Simulation summary

| crystal | symmetry | system | method | remark | result |
|---|---|---|---|---|---|
| amorphous Si90Mg10 oxide | - | - | r2SCAN+rVV10 | a learned potential made the glass | density ρ 2.35 g/cm^3 |
| LiSiB | P63mc, hexagonal | - | r2SCAN | - | density ρ 2.45 g/cm^3; energy relative to competing phases 110 meV atom⁻¹; E_coh 4.24 eV/atom |
| Cu13BeO | P-3m1, trigonal | - | r2SCAN | - | density ρ 8.28 g/cm^3; energy relative to competing phases 69 meV atom⁻¹; E_coh 4.15 eV/atom; D(EF) 0.26 per eV per atom |
| amorphous La2O3–SiO2–HfO2 (46 mol% La2O3, 40.9 mol% SiO2, 13.1 mol% HfO2) | - | - | r2SCAN+rVV10 | a learned potential made the glass | density ρ 5.632 g/cm^3; elastic modulus 81.590 GPa; average cation CN 6.096; mean bond length ⟨d⟩ 2.305 Å; formation energy relative to the pure elements -3.577 eV/atom |
| amorphous In68Ga21Zn11 oxide | - | - | r2SCAN+rVV10 | a learned potential made the glass | density ρ 6.517 g/cm^3; elastic modulus 107.877 GPa; average cation CN 5.310; mean bond length ⟨d⟩ 2.100 Å; formation energy relative to the pure elements -1.805 eV/atom |
| Ag8In | I4/mmm, tetragonal | - | r2SCAN | - | density ρ 10.15 g/cm^3; average nearest-neighbor distance 2.898 Å; lattice constant a 8.779 Å; unit-cell edge length c 4.150 Å; mean distance between the silver site and the 12 closest atoms 2.927 Å |
| Sc4P3 | I-43d, cubic | - | r2SCAN | - | density ρ 3.63 g/cm^3; energy relative to competing phases 43 meV atom⁻¹; E_coh 5.21 eV/atom; D(EF) 0.92 per eV per atom |
| La2YGe | P4/mmm, tetragonal | - | r2SCAN | - | density ρ 6.538 g/cm^3; average nearest-neighbor distance 3.322 Å; lattice constant a 4.699 Å; unit-cell edge length c 5.055 Å; mean distance between the germanium site and the 12 closest atoms 3.408 Å |
| MgAu2Ga | Fm-3m, cubic | +0.8% biaxial strain in the (001) plane | r2SCAN | - | density ρ 11.98 g/cm^3; average nearest-neighbor distance 2.801 Å; smallest first-neighbour distance of magnesium 2.801 Å; largest Mg–ligand distance in the first coordination shell 2.801 Å; (001) out-of-plane strain -1.798 % |
| CoGa2VTe6 | P63/mmc, hexagonal | - | r2SCAN+rVV10 | - | density ρ 6.26 g/cm^3; energy relative to competing phases 100 meV atom⁻¹; E_coh 3.39 eV/atom; D(EF) 0.29 per eV per atom |
| AgMgZnAlTe4 | I-4, tetragonal | - | r2SCAN+rVV10 | - | density ρ 5.01 g/cm^3; energy relative to competing phases 10 meV atom⁻¹; E_coh 3.13 eV/atom |
| ScNiAg3Bi3 | P3m1, trigonal | - | r2SCAN+rVV10 | - | density ρ 9.73 g/cm^3; energy relative to competing phases 134 meV atom⁻¹; E_coh 3.42 eV/atom; D(EF) 0.40 per eV per atom |
| KAg3F6 | Cmmm | - | r2SCAN | - | density ρ 4.78 g/cm^3; energy relative to competing phases 22 meV atom⁻¹; E_coh 3.11 eV/atom; D(EF) 0.14 per eV per atom |
| amorphous Si0.3Zr0.27Hf0.24Al0.19O1.14N0.51 | - | - | r2SCAN+rVV10 | a learned potential made the glass | density ρ 5.48 g/cm^3 |
| Zn2MnSnO6 | R-3m, rhombohedral | - | r2SCAN+U+rVV10 | - | density ρ 5.73 g/cm^3; energy relative to competing phases 251 meV atom⁻¹; D(EF) 0.30 per eV per atom |
| YCu2Zn9 | I41/amd, tetragonal | - | r2SCAN | - | density ρ 7.57 g/cm^3; energy relative to competing phases -10 meV atom⁻¹; E_coh 2.37 eV/atom; D(EF) 0.22 per eV per atom |